{"formula": "SnSc2Au2S4", "sg": "Cm", "xc": "PET-MAD, harmonic, on a structure that the potential relaxed and DFT didn't", "ratio of the lowest phonon gap's upper edge to its lower (1 if there is no gap) by a learned potential": 1, "zero-point energy by a learned potential [meV per atom]": 31.6, "vibrational entropy at 298 K by a learned potential [J/(mol K)]": 317.7}
{"formula": "W5Ge3", "sg": "I4/mcm", "xc": "DFT (r2SCAN)", "energy above hull [meV/atom]": 225, "cohesive energy [eV/atom]": 6.21, "states at Fermi level [per eV per atom]": 0.50, "unenhanced Sommerfeld coefficient [mJ/(mol K²)]": 9.44, "density [g/cm³]": 15.62, "formation energy with spin-orbit coupling [eV/atom]": 0.251}
{"formula": "LaCoGe3", "sg": "I4mm", "case": "(100) surface, 4.3 Å film", "xc": "PBEsol+DMFT", "electronic heat capacity coefficient γ [mJ/(mol K²)]": 19.340}
{"formula": "Pt6Rh2Co", "sg": "Fmmm", "xc": "DFT (r2SCAN)", "energy above hull [meV/atom]": 0.0, "cohesive energy [eV/atom]": 5.60, "states at Fermi level [per eV per atom]": 0.96, "unenhanced Sommerfeld coefficient [mJ/(mol K²)]": 20.43, "density [g/cm³]": 18.13, "formation energy with spin-orbit coupling [eV/atom]": -0.073}
{"formula": "PtIrRh2La6", "sg": "R3", "xc": "DFT (r2SCAN)", "energy above hull [meV/atom]": 34, "cohesive energy [eV/atom]": 5.50, "states at Fermi level [per eV per atom]": 0.67, "unenhanced Sommerfeld coefficient [mJ/(mol K²)]": 15.7, "density [g/cm³]": 7.85, "formation energy with spin-orbit coupling [eV/atom]": -0.758}
{"formula": "GaIn2Sr6", "sg": "Fmmm", "xc": "DFT (r2SCAN)", "energy above hull [meV/atom]": 62, "cohesive energy [eV/atom]": 2.40, "states at Fermi level [per eV per atom]": 0.74, "unenhanced Sommerfeld coefficient [mJ/(mol K²)]": 15.75, "density [g/cm³]": 3.83}
{"formula": "IrRuSrSe6", "sg": "P312", "xc": "PBEsol+DMFT", "electronic heat capacity coefficient γ [mJ/(mol K²)]": 9.216}
{"formula": "PdNiPt10", "sg": "C2/m", "xc": "PBEsol+DMFT", "electronic heat capacity coefficient γ [mJ/(mol K²)]": 41.04}
{"formula": "Al2Fe3La", "sg": "P6/mmm", "xc": "DFT (r2SCAN)", "energy above hull [meV/atom]": 142, "cohesive energy [eV/atom]": 4.33, "states at Fermi level [per eV per atom]": 0.47, "unenhanced Sommerfeld coefficient [mJ/(mol K²)]": 6.60, "density [g/cm³]": 5.94}
{"formula": "IrAgTlBr6", "sg": "P312", "xc": "r2SCAN+rVV10", "energy above hull [meV/atom]": 75, "cohesive energy [eV/atom]": 2.88, "states at Fermi level [per eV per atom]": 0.82, "unenhanced Sommerfeld coefficient [mJ/(mol K²)]": 17.28, "density [g/cm³]": 6.02, "formation energy with spin-orbit coupling [eV/atom]": -0.428}
{"formula": "PuCs2Cl4", "sg": "I4/mmm", "xc": "r2SCAN+rVV10", "energy above hull [meV/atom]": 43, "cohesive energy [eV/atom]": 3.80, "states at Fermi level [per eV per atom]": 0.08, "unenhanced Sommerfeld coefficient [mJ/(mol K²)]": 1.33, "density [g/cm³]": 4.13, "formation energy with spin-orbit coupling [eV/atom]": -2.247}
{"formula": "Ga2Zr3Nb", "sg": "Fmm2", "xc": "PBEsol+DMFT", "electronic heat capacity coefficient γ [mJ/(mol K²)]": 12.558}
{"formula": "Hg3HfSe2Cl6", "sg": "P21/c", "xc": "r2SCAN+rVV10", "isochoric heat capacity (50 K) [J/(mol K)]": 133, "isochoric heat capacity (100 K) [J/(mol K)]": 214, "isochoric heat capacity (200 K) [J/(mol K)]": 270, "isochoric heat capacity (298 K) [J/(mol K)]": 286, "isochoric heat capacity (600 K) [J/(mol K)]": 295, "isochoric heat capacity (1000 K) [J/(mol K)]": 298}
{"formula": "MnSrGe3", "sg": "P6_3/mmc", "xc": "DFT (r2SCAN)", "energy above hull [meV/atom]": 93, "cohesive energy [eV/atom]": 3.67, "states at Fermi level [per eV per atom]": 0.28, "unenhanced Sommerfeld coefficient [mJ/(mol K²)]": 3.35, "density [g/cm³]": 6.04}
{"formula": "PtCo7", "sg": "Fm-3m", "xc": "PBEsol+DMFT", "electronic heat capacity coefficient γ [mJ/(mol K²)]": 112.80}
{"formula": "VLa2N2", "sg": "C2/m", "xc": "DFT (r2SCAN)", "energy above hull [meV/atom]": 55, "cohesive energy [eV/atom]": 5.63, "states at Fermi level [per eV per atom]": 0.56, "unenhanced Sommerfeld coefficient [mJ/(mol K²)]": 6.60, "density [g/cm³]": 6.71}